EuCuSn2 (Cmcm) / DFT-PBEsol / phonon-limited resistivity at 300 K 42.0 μΩ cm
Ag2InGaO4 (P2/m) / DFT-r2SCAN / bulk modulus 141 GPa
Au3(AsF6)2F6 (P21/c) / DFT-HSE06 / computed least direct gap 2.72 eV / computed band gap with spin-orbit coupling 2.56 eV
Ti6InSi (P-6m2) / DFT-r2SCAN / field gradient Vzz (In) -1.06 ×10²¹ V/m² / field gradient's asymmetry (In) 0.03 / quadrupole coupling size (In) 19.9 MHz / highest NQR line (In) 3.31 MHz / field gradient Vzz (Si) -0.74 ×10²¹ V/m² / field gradient's asymmetry (Si) 0.02
melt-quenched amorphous Zn0.69W0.19Sn0.12Ox / r²SCAN+rVV10 (remark: a learned potential made the glass) / Cahill-Pohl minimum thermal conductivity at 300 K 0.85 W/(m K) / Cahill-Pohl minimum thermal conductivity at high temperature 0.93 W/(m K) / longitudinal speed of sound 4.52 km/s / transverse speed of sound 2.26 km/s
Ca3MgZn3 (C2/m) / DFT-r2SCAN / field gradient Vzz (Mg) -0.54 ×10²¹ V/m² / field gradient's asymmetry (Mg) 0.19 / quadrupole coupling size (Mg) 2.61 MHz / highest NQR line (Mg) 0.777 MHz
CuFeS2 (I-42d) / DFT-r2SCAN / largest spin moment within a sphere 3.36 μB / mean spin splitting in the top 1 eV of filled states 0.018 eV / mean spin splitting in the bottom 1 eV of empty states 0.005 eV / best other order less best altermagnet 66 meV per magnetic atom; vs experiment: ordered moment = 3.85 μB (for Fe)
AuCu3-type UTl3, Y-for-U substitution, 1 in 8 / r²SCAN+SOC / density of states within about 0.4 eV of the Fermi level 0.610 states/eV per atom / net spin moment of the cell 2.537 μB / largest spin moment on one atom 2.603 μB / largest orbital moment on one atom, in size 1.631 μB
Mg3Cu2In2 (R-3m) / DFT-PBEsol / density of states within about 0.2 eV of the Fermi level 0.288 states/eV per atom / shear modulus (Hill average) 21.20 GPa / Young's modulus (Hill average) 57.01 GPa / elastic constant C11 113.8 GPa / elastic constant C12 75.58 GPa / elastic constant C13 30.21 GPa
YCo2Al9 (P6/mmm) / DFT-r2SCAN / electrons per atom (filled shells, Y 4d) 1.9 / band centre from the Fermi level (filled shells, Y 4d) -2.49 eV / electrons per atom (filled shells, Co 3d) 8.2 / band centre from the Fermi level (filled shells, Co 3d) -2.40 eV / electrons per atom (filled shells, Al 3p) 2.2 / band centre from the Fermi level (filled shells, Al 3p) -4.05 eV
CuReO4 (I41cd) / DFT-r2SCAN / mean electron mass 6.70 m_e
Cu5MnO4 (Immm) / r²SCAN+U / energy of formation -0.78 eV/atom